Li on Ga's site next to Zn on Ga's site in beta-Ga2O3 (C2/m) was studied in HSE, where its Eb for EF = Ev + Eg/2 (positive means attraction) equals -0.61 eV, its Eb for n-type limit, EF = Ec (positive means attraction) equals -0.81 eV and its Eb for neutral pair from neutral constituents (positive means attraction) equals 1.01 eV.